Calculated properties

Calculations on cubic RuYb<sub>2</sub>H<sub>6</sub> [Fm-3m] with DFT (r2SCAN) yield a mean on-site interatomic force constant (IFC) for Yb of 85 N/m, a mean on-site interatomic force constant (IFC) for Ru of 433 N/m and a mean on-site interatomic force constant (IFC) for H of 76 N/m.